[r2SCAN+rVV10] amorphous In65Hf24Zr11 oxide (remark: a learned potential made the glass): glass-limit thermal conductivity at room temperature from Cahill's formula = 0.88 W m-1 K-1, high-temperature minimum thermal conductivity (Cahill model) = 0.97 W m-1 K-1, longitudinal wave velocity = 4.81 km/s, transverse sound velocity = 2.43 km/s